Simulation summary

| Compound | Symmetry | System | Functional | Result |
|---|---|---|---|---|
| PtSiS | Pca21 | electrons | r²SCAN + spin-orbit coupling | thermoelectric power (TEP) at 900 K with doping of 1e+18 per cubic centimetre -618 μV/K; thermoelectric power (TEP) at 900 K with doping of 1e+19 per cubic centimetre -422 μV/K; thermoelectric power (TEP) at 900 K with doping of 1e+20 per cubic centimetre -236 μV/K; thermoelectric power (TEP) at 900 K with doping of 1e+21 per cubic centimetre -104 μV/K |
| CaTe$_{2}$ | I4/mcm | holes in the valence band | HSE06 + spin-orbit coupling | thermoelectric power (TEP) at 900 K with doping of 1e+18 per cubic centimetre 26 μV/K; thermoelectric power (TEP) at 900 K with doping of 1e+19 per cubic centimetre 246 μV/K; thermoelectric power (TEP) at 900 K with doping of 1e+20 per cubic centimetre 148 μV/K |